Computed values

| Crystal | Space group | Theory | Result |
|---|---|---|---|
| AgBa5 | P4/mmm | r2SCAN meta-GGA | mean Bader charge on barium atoms 0.29 e; mean Bader charge on silver atoms -1.46 e |
| Zn2AgSc3 | P4/mmm | r2SCAN meta-GGA | mean Bader charge on scandium atoms 1.48 e; mean Bader charge on silver atoms -1.54 e; mean Bader charge on zinc atoms -1.45 e |